Calculated properties

formula, symmetry, functional, result
K₂PdO₂, "Cmc2₁, no. 36", MACE-MPA-0 (machine-learned potential), unit cell volume (Z = 4) 350.8 Å³; volume per atom 17.54 Å³
β-dimagnesium silicide, -, PBEsol, conventional cell volume (12 atoms) 252.9 Å³